Computed values

Formula; Space group; Method; Result
U₂W₃Si₄; P2₁/c; DFT-r2SCAN; "Bader volume averaged over U sites 19.2 Å3; Bader volume averaged over W sites 16.9 Å3; Bader volume averaged over Si sites 15.5 Å3"
CuMnS2; Pmma; DFT-r2SCAN; "Bader volume averaged over Cu sites 14.0 Å3; Bader volume averaged over Mn sites 10.6 Å3; Bader volume averaged over S sites 22.5 Å3"